| formula | symmetry | theory | remark | result |
|---|---|---|---|---|
| rhombohedral TiCrCN | R3m | WC | not the ground state | net magnetic moment 1.56 μB per formula unit |
| TiTaCo4Ir2 | Pmm2 | BEEF-vdW | another spin order may be lower | total spin moment per formula unit 2.48 μB |
| rhombohedral TiGa<sub>3</sub>InSb<sub>5</sub> | R3m | GGA-PBEsol | another spin order may be lower | net magnetic moment 1.00 μB per formula unit |
| tetragonal ThNCl | P4/nmm | r²SCAN+rVV10 | - | net moment per formula unit 0.00 μB |
| defect chalcopyrite Ga<sub>2</sub>HgSe<sub>4</sub> | - | r²SCAN | - | magnetic moment per formula unit 0.00 μB |
| tetragonal MnCrTl<sub>2</sub>Cl<sub>6</sub> | P4/mmm | RPBE | another spin order may be lower | total magnetic moment 9.0 μB per formula unit |
| triclinic Ga<sub>2</sub>LiCsSe<sub>2</sub>Cl<sub>4</sub> | P1 | HSE | - | total magnetic moment 0.00 μB per formula unit |
| BaMg2Sb2 | P-3m1 | r²SCAN | - | magnetic moment 0.00 μB per formula unit |